First-principles data

compound & space group & system & theory & remark & result \\
\hline
Ti5NiRu4 & P4/mmm & - & DFT-r2SCAN & - & resistivity times mean free path along worst axis 26.8 ×10⁻¹⁶ Ω m² \\
Pb3US6 & P21/c & - & r²SCAN+rVV10 & - & energy above hull 64 meV/atom; cohesive energy 4.27 eV/atom; density 6.73 g/cm³; formation energy with spin-orbit coupling -0.836 eV/atom \\
CuAl5O9 & P-3 & - & DFT-r2SCAN & - & formation energy -2.8 eV/atom \\
HfTa3Fe8 & R3m & - & r²SCAN+SOC & - & magnetic anisotropy constant -1.72 MJ/m³; magnetic anisotropy energy -0.22 meV per magnetic atom; spin magnetisation 1.12 T \\
kesterite AgCuZnSnSe4 & - & at 300 K & r²SCAN+rVV10 & - & lattice thermal conductivity 1.9 W/(m K); isotopically pure lattice thermal conductivity 1.9 W/(m K); lattice thermal conductivity in 100 nm grains 1.1 W/(m K); lattice thermal diffusivity 1.2 mm²/s; isochoric heat capacity 1.63 MJ/(m³ K); heat capacity weighted anharmonic linewidth percent of frequency 4.6 \\
a-Co35Fe30Si12P23 & - & - & DFT-r2SCAN & a learned potential made the glass & density 6.999 g/cm³; mean coordination 11.335; mean bond length 2.492 Å; formation energy -0.204 eV/atom \\
PuCoSn & P-62m & - & DFT-r2SCAN & - & mean Bader charge (Pu) 1.10 e; mean Bader charge (Co) -0.71 e; mean Bader charge (Sn) -0.39 e \\
tetragonal SrTiO3 & - & oxygen-site fluorine, site 8h at 0.23 0.73 0 & r²SCAN with HSE06 band edges & further charges may be stable; By its imaginary polar vibration the perfect crystal would distort at 0 K, and these numbers are for the undistorted form & transition level above valence band (+1/0) 3.38 eV; transition level below conduction band (+1/0) 0.00 eV \\
Li27Cr4N16 & I-43m & - & DFT-PBEsol & - & formation energy -0.7 eV/atom \\
Bi10O12(SeO4)3 & C2 & holes & r²SCAN+SOC & The holes are so heavy that they may hop rather than move in bands, which the calculation assumes & highest power factor over relaxation time (300 K) 5.9 ×10¹⁰ W/(m K² s); highest power factor over relaxation time (600 K) 7.1 ×10¹⁰ W/(m K² s); highest power factor over relaxation time (900 K) 7.8 ×10¹⁰ W/(m K² s) \\
Zr3Fe8Al & R3m & - & DFT-r2SCAN & - & magnetisation 1.01 T; spin polarisation at Fermi level 11 % \\
Lu2Si2O7 & P21/m & oxygen-site phosphorus (site 5 of 5), 1 in 28 & mBJ & - & net spin moment of the cell 1 μB; largest spin moment on one atom 0.390 μB \\
ThSiH & Cmcm & - & DFT-r2SCAN & - & absorption of a small sphere in water (400 to 700 nm) 17 μm²/μm³; absorption of a small sphere in water (700 to 1350 nm) 5.7 μm²/μm³ \\
Li6CoO4 & P42/nmc & - & r²SCAN+U & - & electron density of states mass 5.4 m_e; effective density of conduction states at 300 K 3.2e+20 per cm³; distance to the next conduction band of its spin 0.00 eV; hole mass 5.8 m_e; hole density of states mass 4.7 m_e; effective density of valence states at 300 K 2.6e+20 per cm³ \\
Gd5Si3 & P63/mcm & - & DFT-r2SCAN & - & states at the Fermi level per eV per atom of its element (Gd 5d) 0.38; states at the Fermi level per eV per atom of its element (Gd 4f) 0.002; states at the Fermi level per eV per atom of its element (Si 3p) 0.063 \\
BaSr3Ni & Pmn21 & - & r²SCAN+rVV10 & - & magnetisation 0.018 T; spin polarisation at Fermi level -1 % \\